First-principles data

1. C4H5CuN2S3 (space group P21/c): r2SCAN+rVV10 Bader partial charge averaged over Cu sites 0.63 e, Bader partial charge averaged over C sites 0.24 e, Bader partial charge averaged over N sites -1.35 e, Bader partial charge averaged over H sites 0.15 e, Bader partial charge averaged over S sites 0.10 e
2. zirconium iridium silicide ZrIr2Si (space group Cmcm), (001)-oriented surface, thickness t = 3.4 Å: DFT (PBEsol) surface energy 3.4 J/m^2
3. CrPt6Al (space group P4/mmm): r2SCAN meta-GGA (remark: metallic, and in good metals electrons carry most of the heat) B/G 2.69, longitudinal sound velocity vL 4.53 km s⁻¹, sound velocity vT (shear mode) 2.26 km s⁻¹, Debye sound velocity vD 2.54 km s⁻¹, T_Debye 308 K, theoretical minimum κL 0.84 W m-1 K-1
4. dinickel silicide/boron arsenide (110) interface: r2SCAN meta-GGA interfacial energy γ 1.89 J/m^2
5. BaPd2Ga2Al intermetallic (space group Cmcm): r2SCAN meta-GGA first-neighbor distance r(Pd–Ga) 2.56 Å, first-neighbor distance r(Pd–Al) 2.58 Å, first-neighbor distance r(Ba–Al) 3.42 Å
6. bismuth antimonide BiSb (space group R3m): HSE06+D3 crystal density 8.85 g cm⁻³ [expt.: BiSb (R-3m): density 8.392 g/cm³ (284.15 K, specific gravity of Bi-Sb alloy)]
7. yttrium bismuth telluride Y4BiTe3 (space group Cmmm): r2SCAN+rVV10 intraband plasma frequency 4.54 eV, root-mean-square Fermi velocity 6.80 ×10⁵ m/s, electrical resistivity times electron MFP 17.2 ×10⁻¹⁶ Ω m², smallest intraband plasma frequency 4.53 eV, ħω_p (max) 4.56 eV, ρ0λ along the best axis 17.0 ×10⁻¹⁶ Ω m²
8. TlNbOBr4 (space group C2): r2SCAN and r2SCAN+rVV10 index of refraction (polarization at polar angle 71° from z, azimuth 0° from x) 2.152, refractive index for light polarized along the b axis 2.188, index of refraction (polarization at polar angle 19° from z, azimuth 180° from x) 2.496
9. Tc3Mo gate electrode on alumina: r2SCAN meta-GGA (remark: a learned potential made the glass) separated-electrode WF 4.109 eV, work of separation with slabs frozen at the interface geometry 2.231 J/m^2
10. MgFeIr2 (space group P4/mmm): r2SCAN + spin-orbit coupling magnetic polarization J (spin only) 0.88 T
11. La2Pd6AsP (space group Pmmn): r2SCAN meta-GGA R at λ = 450 nm 42 %, R at λ = 550 nm 49 %, R at λ = 633 nm 49 %, R at λ = 650 nm 49 %
12. In4Al2N3P3 (space group P3m1): r2SCAN meta-GGA crystal density 4.835 g cm⁻³, mean distance to the closest neighbouring atom 2.191 Å, unit cell dimension a 3.728 Å, c-axis lattice parameter 18.50 Å, mean P-site bond distance (CN = 4) 2.421 Å